DFT results

orthorhombic Nb2CrSi6 (C222, no. 21) by MACE-MPA-0 (machine-learned potential) (remark: without LO-TO splitting) -> highest zone-center phonon frequency 423 cm-1